r²SCAN run on Ta-Mn-Al compound TaMnAl (Imma), (3 0 1) surface finished: surface formation energy = 2.6 J m⁻²
r²SCAN run on zirconium cobalt phosphide (Zr2CoP) (P21/m), (0 0 1) surface, Zr termination above P finished: surface formation energy = 2.0 J m⁻²